DFT results

Ca5Zn3 (I4/mcm), (102) surface
functional: r²SCAN
work function φ: 3.0 eV

HgTl6 intermetallic (R-3, no. 148), (21-31) surface
functional: r²SCAN
work function φ: 3.5 eV

tin telluride SnTe2 (P-3m1, no. 164), (10-13) surface
functional: r2SCAN+rVV10
work function φ: 5.2 eV

Mn4IrGa intermetallic (P21/m, no. 11), (0 0 1) surface
functional: r²SCAN
work function φ: 4.3 eV

Ge1 Ni3 Te2, 2D sheet, bilayer, parallel stacking, Te over Te
functional: r2SCAN+D3(BJ)
work function φ: 4.3 eV

HfPtZn2 intermetallic (Fm-3m, no. 225), (2 1 1) surface
functional: r²SCAN
work function φ: 4.2 eV

alpha″-Fe8N (0 0 1), top layer Fe, then 2 Fe
functional: r²SCAN
work function φ: 3.9 eV

strontium aluminum arsenide Sr5Al2As6 (Pbam, no. 55), (0 1 0) surface, top layer Sr, then As
functional: r2SCAN+rVV10
work function φ: 2.0 eV

Sc3Ir2Zn intermetallic (P4/mmm, no. 123), (1 0 1) surface, 6.1 Å thick layer
functional: LDA
work function φ: 3.8 eV

UCr2Al20 (Fd-3m), (111) surface, ending in 6 Al over 3 Al
functional: r²SCAN
work function φ: 4.2 eV

manganese iron germanide MnFeGe (P-3m1, no. 164), (0001) surface
functional: r²SCAN
work function φ: 3.7 eV

YMgCd intermetallic (P-62m, no. 189), (30-31) surface
functional: r²SCAN
work function φ: 3.5 eV